Formula, Space group, System, Theory, Remark, Result
cristobalite-like GeSe₂, "I4̄2d, No. 122", -, r2SCAN+rVV10, -, thermal pressure at 300 K (a) 0.76 MPa/K; thermal pressure at 300 K (b) 0.76 MPa/K; thermal pressure at 300 K (c) 0.96 MPa/K
Ba₂CaWO₆, "I4/m, No. 87", "N_O defect, site 4e at 0 0 0.27", r2SCAN with HSE06 band edges, -, transition level below conduction band (+3/+2) 3.71 eV; transition level above valence band (+2/+1) 1.63 eV; transition level below conduction band (+2/+1) 2.69 eV; transition level above valence band (+1/-1) 1.85 eV; transition level below conduction band (+1/-1) 2.48 eV
K₂ZrTiO₆, "Cm, No. 8", "+1.6% uniaxial strain along [100], other dimensions held", GW (G₀W₀@r2SCAN), -, computed smallest direct gap 4.589 eV
Ti₅CSb₃, "P6₃/mcm, No. 193", Mössbauer signal from 121Sb nuclei, r2SCAN, -, isomer shift against InSb (Sb) 1.71 mm/s; quadrupole coupling (Sb) 7.97 mm/s; field gradient Vzz (Sb) -18.2 ×10²¹ V/m²; field gradient's asymmetry (Sb) 0.76
m-ZrO₂, -, F_O–Cl_O complex, HSE06, -, metastable transition level above valence band (+4/+3) 0.41 eV; metastable transition level below conduction band (+4/+3) 4.80 eV; metastable transition level above valence band (+3/+2) 0.22 eV; metastable transition level below conduction band (+3/+2) 4.99 eV; metastable transition level above valence band (0/-1) 5.17 eV; metastable transition level below conduction band (0/-1) 0.04 eV
CaYbH₂Cl₂, "P4mm, No. 99", -, r2SCAN shifted to the HSE06 gap with spin–orbit coupling, -, refractive index at long wavelengths 2.03; electronic permittivity 4.12; refractive index at 589 nm 2.25; birefringence at long wavelengths 0.077; birefringence at 589 nm 0.222; onset of direct absorption at 1 per μm 2.26 eV
Sr₂SnSe₃, "Immm, No. 71", mobile holes (h⁺), HSE06 with spin–orbit coupling, -, Seebeck coefficient at 300 K (doping 1e+18 per cm³) 619 μV/K; Seebeck coefficient at 300 K (doping 1e+19 per cm³) 421 μV/K; Seebeck coefficient at 300 K (doping 1e+20 per cm³) 225 μV/K; Seebeck coefficient at 300 K (doping 1e+21 per cm³) 51 μV/K
NbVIr2Ge2, Pm, -, r2SCAN, -, distance to the next valence band 0.01 eV
PrCuSn, "P6₃/mmc, No. 194", electrons as charge carriers, HSE06, -, highest power factor over relaxation time (300 K) 1.9 ×10¹⁰ W/(m K² s); highest power factor over relaxation time (600 K) 5.9 ×10¹⁰ W/(m K² s); highest power factor over relaxation time (900 K) 11 ×10¹⁰ W/(m K² s)
Y(0001)/ML SnSe₂ junction, -, -, r2SCAN+rVV10, the sheet didn't stay whole, unrelaxed work of separation 8.46 J/m²; spacing 0.974 Å; work function of the contact 3.33 eV; change of vacuum level on adding the sheet 1.68 eV
In3AsSe3, Cm, -, HSE06 with spin–orbit coupling, -, undoped carriers of each sign (600 K) 4.1e+15 per cm³; undoped carriers of each sign (900 K) 1.4e+17 per cm³
"zinc-blende BeTe(110)/orthorhombic AlInN₂(010) [wurtzite (10-10)] stack, lattice match 3", -, -, r2SCAN+rVV10 with HSE06 band edges, -, valence offset (film less substrate) 1.41 eV; conduction offset (film less substrate) 1.28 eV
AuSbAs₂, "C2/m, No. 12", -, r2SCAN, -, resistivity times mean free path along worst axis 17.5 ×10⁻¹⁶ Ω m²
La₄Ni₃Rh, "Pmm2, No. 25", -, r2SCAN, -, states at the Fermi level 0.70 per eV per atom
Kr, "P6₃/mmc, No. 194", -, HSE06+D3, -, volume 55.6 Å³ per atom
LiOsP₂O₆, "R3m, No. 160", -, r2SCAN, doubtful: it includes the strain energy of another functional's geometry, formation energy -1.44 eV per atom
KLiZrF₆, "P312, No. 149", -, r2SCAN, -, volume 15.9 Å³ per atom
Na₃GdI₃Br₃, "R3, No. 146", -, r2SCAN+rVV10, -, energy above hull 34 meV/atom; cohesive energy 3.35 eV/atom; density 4.15 g/cm³; formation energy with spin-orbit coupling -1.687 eV/atom
YFe, "R3̄m, No. 166", -, r2SCAN, -, density 5.09 g/cm³; cohesive energy 4.25 eV/atom; states at Fermi level 0.964 per eV per atom
Hf₅Rh₃, "P4/mmm, No. 123", -, r2SCAN, -, elastic constant (C11) 238 GPa; elastic constant (C12) 143 GPa; elastic constant (C13) 129 GPa; elastic constant (C33) 207 GPa; elastic constant (C44) 64.6 GPa; elastic constant (C66) 71.4 GPa
Fe3TaSe5, P3m1, -, r2SCAN+rVV10, -, volume 21.0 Å³ per atom
TaCr₂C₂, "R3̄m, No. 166", -, optPBE-vdW, -, volume 10.7 Å³ per atom
Pt₂AgGa₂, "P3̄m1, No. 164", on the lattice of Pt2ZnGa2, r2SCAN, -, lowest optical phonon at the zone centre (negative if imaginary) 83.34 cm⁻¹
ErNi₂Si₂, "I4/mmm, No. 139", -, r2SCAN, "metallic, and in good metals electrons carry most of the heat", electronic thermal conductivity by Wiedemann Franz at 300 K 44 W/(m K); bulk over shear modulus 1.95; longitudinal sound speed 5.71 km/s; transverse sound speed 3.15 km/s; mean sound speed 3.51 km/s; Debye temperature 428 K; minimum lattice thermal conductivity 1.1 W/(m K)
V₄RuIr₅, "P4/mmm, No. 123", -, r2SCAN, -, mean interband ε2 from 800 to 2500 nm 49
HgTi2O5, Cmcm, -, HSE06, -, computed least direct gap 4.18 eV; computed band gap with spin-orbit coupling 4.00 eV; density 5.19 g/cm³; energy above competing phases 104 meV/atom
(001)-oriented SrMg₉Ga₃ surface, "C2/m, No. 12", "outermost layer 2 Mg, subsurface 2 Mg and SrGa₂", r2SCAN, -, work function 3.82 eV
MgTi2O5, C2/c, at 300 K, r2SCAN, -, frequency below which heat is carried in 100 nm grains (50%) 115 cm-1; frequency below which heat is carried in 100 nm grains (90%) 303 cm-1
TmMgSn, "I4/mmm, No. 139", electrons as charge carriers, r2SCAN with spin–orbit coupling, "The undoped crystal's own electrons and holes change the coefficient by 10 μV/K or more up to 10²¹ per cm³ at 300 K, up to 10²¹ at 600 K and up to 10²¹ at 900 K, and the second set's often at heavier doping and lower temperature too. Those values, of which some even have their sign reversed, hang on the overlap, and on giving electrons and holes the same relaxation time. r2SCAN can close a real gap. In the DFT code and without spin-orbit coupling, HSE06 gives these bands no gap", highest power factor over relaxation time (300 K) 0.087 ×10¹⁰ W/(m K² s); highest power factor over relaxation time (600 K) 0.11 ×10¹⁰ W/(m K² s); highest power factor over relaxation time (900 K) 0.083 ×10¹⁰ W/(m K² s)
Gd5Lu3O12, I212121, at 300 K, r2SCAN, -, frequency below which heat is carried in 100 nm grains (50%) 66 cm-1; frequency below which heat is carried in 100 nm grains (90%) 139 cm-1
Rb₂Tl₂Se₂S, "C2/m, No. 12", -, r2SCAN+rVV10, -, energy above hull 59 meV/atom; cohesive energy 2.92 eV/atom; density 5.33 g/cm³; formation energy with spin-orbit coupling -0.782 eV/atom
CsSrLaNi₆P₆, "P4/nmm, No. 129", -, r2SCAN, -, density 5.53 g/cm³; energy above competing phases 36 meV/atom; cohesive energy 4.47 eV/atom; states at Fermi level 0.56 per eV per atom